First-principles data

1. Co2PO4F (C2/c, monoclinic): r2SCAN+U+rVV10 total magnetic moment 0.00 μB per formula unit
2. Pu2ScTl3Se6 (C2/m, monoclinic): r2SCAN+rVV10 total magnetic moment 0.00 μB per formula unit